{"formula": "tetragonal Ag2BeSiSe4", "sg": "No. 82", "case": "V_{Se}", "xc": "r²SCAN with HSE06 band edges", "unpaired electron count at charge +2": 0.00, "unpaired electron count at charge 0": 0.00, "unpaired electron count at charge -1": 1, "unpaired electron count at charge -2": 0.00}
{"formula": "cubic K2AgSb3O9", "sg": "No. 201", "case": "W_{Sb}", "xc": "r²SCAN with HSE06 band edges", "remark": "further charges may be stable", "unpaired electron count at charge +1": 0.00, "unpaired electron count at charge 0": 1}
{"formula": "beta-Ga2Se3", "sg": "No. 9", "case": "N_{Se}, site 4a at 0.16 0.08 0.38", "xc": "r²SCAN with HSE06 band edges", "remark": "further charges may be stable", "unpaired electron count at charge 0": 1, "unpaired electron count at charge -1": 0.00}
{"formula": "MgCdO2", "sg": "Cm", "case": "Li on Cd's site, site 2a at 0.75 0 0.23", "xc": "r²SCAN with HSE06 band edges", "unpaired electron count at charge +1": 0.00, "unpaired electron count at charge 0": 1, "unpaired electron count at charge -1": 0.00}
{"formula": "orthorhombic Ca2Al2Sn2O9", "sg": "No. 60", "case": "V_{Al}", "xc": "r²SCAN with HSE06 band edges", "remark": "further charges may be stable", "unpaired electron count at charge +3": 0.00, "unpaired electron count at charge +2": 1, "unpaired electron count at charge +1": 0.00, "unpaired electron count at charge 0": 1, "unpaired electron count at charge -2": 1, "unpaired electron count at charge -3": 0.00}
{"formula": "stannite Cu2CdSiTe4", "case": "P_{Si}", "xc": "r²SCAN+rVV10 with HSE06 band edges", "unpaired electron count at charge +1": 0.00, "unpaired electron count at charge 0": 1, "unpaired electron count at charge -1": 0.00}
{"formula": "orthorhombic Ba2MgBi2", "sg": "No. 36", "case": "Bi_{i}", "xc": "r²SCAN+rVV10 with HSE06 band edges", "remark": "further charges may be stable", "unpaired electron count at charge +2": 1, "unpaired electron count at charge 0": 1, "unpaired electron count at charge -1": 0.00}
{"formula": "CaCo2O4", "sg": "Pnma", "case": "interstitial Co", "xc": "r²SCAN with HSE06 band edges", "unpaired electron count at charge +2": 3, "unpaired electron count at charge +1": 4, "unpaired electron count at charge 0": 5, "unpaired electron count at charge -1": 4}